We ran rVV10 on PbMnBr2I2 [C2/m, monoclinic] and found that its unit cell volume is 414.7 Å³ and its number of atoms in the cell is 12. We ran AM05 on KC2N2I [C2/m, monoclinic] and found that its unit cell volume (12 atoms) is 319.7 Å³. We ran r²SCAN+rVV10 on KBiP2S7 [P2_1/c, monoclinic] and found that its unit cell volume (Z = 4) is 1064 Å³. We ran r²SCAN+rVV10 on LiTl2NbS4 [Fddd, orthorhombic] and found that its unit cell volume is 1695 Å³ and its number of formula units Z is 8. When calcium tellurite (CaTeO3) [P6_3mc, hexagonal] is calculated with r²SCAN, the unit cell volume (10 atoms) is 189.4 Å³. When FeBN2 [P-6m2, hexagonal] is calculated with LDA (remark: doubtful: it relaxed to a cell whose proportions differ from the given one's by over 8%), the unit cell volume is 39.11 Å³ and the number of formula units Z is 1. We ran PET-OMat-S (machine-learned potential) on K4Rb2Au4BrCl [I-4m2] and found that its unit cell volume (24 atoms) is 802.3 Å³. When alpha-ZnP2 [P43212] is calculated with HSE, the unit cell volume is 479.8 Å³ and the number of atoms in the cell is 24. When InAlSe3 [P61] is calculated with r²SCAN+rVV10, the unit cell volume (30 atoms) is 796.5 Å³. When Ta4VCrFe2 [P4/mmm, tetragonal] is calculated with r²SCAN, the unit cell volume (16 atoms) is 234.9 Å³ and the volume per atom is 14.68 Å³. We ran MACE-MPA-0 (machine-learned potential) on Ag2Cu3AuSn2 [Pm] and found that its unit cell volume (8 atoms) is 136.2 Å³. When Sr16Ni15IrO48 [P-1, triclinic] is calculated with r²SCAN+U, the unit cell volume (80 atoms) is 965.6 Å³ and the volume per atom is 12.07 Å³. When inverse spinel Mg2TiO4 [Imma] is calculated with PET-OMAD-S (machine-learned potential), the unit cell volume (Z = 4) is 299.9 Å³. We ran r²SCAN+rVV10 on MgZrNiCd [F-43m, cubic] and found that its unit cell volume (16 atoms) is 269.1 Å³. When Hf2Ge [I4/mcm, tetragonal] is calculated with PET-OMAD-S (machine-learned potential), the unit cell volume (12 atoms) is 226.1 Å³ and the volume per atom is 18.84 Å³. When Eu3GaP3 [Cmce, orthorhombic] is calculated with r²SCAN+rVV10, the unit cell volume is 1359 Å³ and the number of atoms in the cell is 56.